Simulation summary

Cd3SeS2 [Fdd2], antisite sulfur on the cadmium sublattice, Wyck. 16b, frac. coords. 0.01 0.08 0.5 by r2SCAN+rVV10 with HSE06 band edges -> 0–0 transition energy for electron capture starting from charge state +1 1.36 eV, relaxation energy for electron capture in charge state +1 0.66 eV, average phonon energy for electron capture in charge state +1 22 meV, lower bound on the Huang–Rhys factor S for electron capture in charge state +1 30.2, classical barrier for nonradiative electron capture in the +1 charge state 0.19 eV, photoluminescence peak energy for radiative recombination of a conduction-band electron with the defect in charge state +1 0.70 eV
TmOI (thulium oxyiodide) [P4/nmm], zirconium replacing thulium by r2SCAN+rVV10 with HSE06 band edges -> zero-phonon line (ZPL) for hole capture at q = 0 2.94 eV, E_rel (h⁺ capture at q = 0) 0.65 eV, average vibrational quantum for hole capture by a center of charge 0 59 meV, luminescence band maximum for radiative capture of a hole by the defect with charge 0 2.29 eV
KTaP2O6(P2O7) [P212121], interstitial potassium by r2SCAN with HSE06 band edges (remark: further charges may be stable) -> zero-phonon line (ZPL) for hole capture at q = 0 4.06 eV, E_rel (h⁺ capture at q = 0) 1.01 eV, average vibrational quantum for hole capture by a center of charge 0 111 meV, lower bound on the Huang–Rhys factor S for hole capture in charge state 0 9.1, classical barrier for nonradiative hole capture in charge state 0 2.32 eV, luminescence band maximum for radiative capture of a hole by the defect with charge 0 3.06 eV
Sr4RhTaO8 [Cmmm], interstitial H by r2SCAN with HSE06 band edges (remark: further charges may be stable) -> zero-phonon line (ZPL) for hole capture at q = -1 2.42 eV, E_rel (h⁺ capture at q = -1) 1.15 eV, average vibrational quantum for hole capture by a center of charge -1 80 meV, classical barrier for nonradiative hole capture in charge state -1 0.35 eV, luminescence band maximum for radiative capture of a hole by the defect with charge -1 1.27 eV, 300 K emission peak width (FWHM) for capture of a VBM hole by the -1 charge state 0.75 eV
LiHo3Ge2O8F2 [C2/c], Sb on Ge's site by r2SCAN with HSE06 band edges -> zero-phonon line (ZPL) for hole capture at q = -1 3.89 eV, E_rel (h⁺ capture at q = -1) 1.41 eV, average vibrational quantum for hole capture by a center of charge -1 59 meV, lower bound on the Huang–Rhys factor S for hole capture in charge state -1 23.8, luminescence band maximum for radiative capture of a hole by the defect with charge -1 2.48 eV
calcium metagermanate wollastonite [P-1], antisite germanium on the calcium sublattice, 2i site at (0.26, 0.43, 0.71) by r2SCAN with HSE06 band edges (remark: further charges may be stable) -> zero-phonon line (ZPL) for hole capture at q = +1 2.90 eV, average vibrational quantum for hole capture by a center of charge +1 52 meV
HfZrO4 [Cmmm], Al on Zr's site by r2SCAN with HSE06 band edges -> 0–0 transition energy for electron capture starting from charge state 0 4.30 eV, relaxation energy for electron capture in charge state 0 1.38 eV, average phonon energy for electron capture in charge state 0 51 meV, lower bound on the Huang–Rhys factor S for electron capture in charge state 0 26.8, classical barrier for nonradiative electron capture in the 0 charge state 1.56 eV, photoluminescence peak energy for radiative recombination of a conduction-band electron with the defect in charge state 0 2.93 eV
2H-silicon carbide [P63mc], vacant carbon site by HSE06 hybrid DFT (remark: further charges may be stable) -> zero-phonon line (ZPL) for hole capture at q = +1 1.66 eV, E_rel (h⁺ capture at q = +1) 0.44 eV, average vibrational quantum for hole capture by a center of charge +1 73 meV, lower bound on the Huang–Rhys factor S for hole capture in charge state +1 6.0, classical barrier for nonradiative hole capture in charge state +1 0.86 eV, luminescence band maximum for radiative capture of a hole by the defect with charge +1 1.22 eV
TbTaO4 (terbium tantalate) [C2/c], chlorine replacing oxygen, 8f site, fractional coordinates 0.16, 0.29, 0.66 by r2SCAN with HSE06 band edges (remark: further charges may be stable) -> zero-phonon line (ZPL) for hole capture at q = 0 4.25 eV, E_rel (h⁺ capture at q = 0) 1.02 eV, average vibrational quantum for hole capture by a center of charge 0 65 meV, lower bound on the Huang–Rhys factor S for hole capture in charge state 0 15.6, classical barrier for nonradiative hole capture in charge state 0 2.55 eV, luminescence band maximum for radiative capture of a hole by the defect with charge 0 3.23 eV
ordered Cd0.25Zn0.75Te [P-43m], vacant tellurium site by r2SCAN+rVV10 with HSE06 band edges -> zero-phonon line (ZPL) for hole capture at q = +1 1.10 eV, E_rel (h⁺ capture at q = +1) 0.90 eV, average vibrational quantum for hole capture by a center of charge +1 9 meV, lower bound on the Huang–Rhys factor S for hole capture in charge state +1 104.0, classical barrier for nonradiative hole capture in charge state +1 0.01 eV
Y2Si2O7 (YDS) [P21/m], zirconium replacing yttrium by r2SCAN with HSE06 band edges (remark: further charges may be stable) -> zero-phonon line (ZPL) for hole capture at q = 0 5.31 eV, E_rel (h⁺ capture at q = 0) 1.05 eV, average vibrational quantum for hole capture by a center of charge 0 79 meV, lower bound on the Huang–Rhys factor S for hole capture in charge state 0 13.3, classical barrier for nonradiative hole capture in charge state 0 4.30 eV, luminescence band maximum for radiative capture of a hole by the defect with charge 0 4.25 eV
molybdenite (molybdenum(IV) sulfide) [P63/mmc], antisite sulfur on the molybdenum sublattice by HSE06 hybrid DFT (remark: The perfect crystal gains by a distortion that a defect or a carrier set off in another calculation, so it is probably unstable at 0 K, and these numbers are for the undistorted form) -> zero-phonon line (ZPL) for hole capture at q = -1 0.81 eV, E_rel (h⁺ capture at q = -1) 0.04 eV, luminescence band maximum for radiative capture of a hole by the defect with charge -1 0.77 eV, 300 K emission peak width (FWHM) for capture of a VBM hole by the -1 charge state 0.11 eV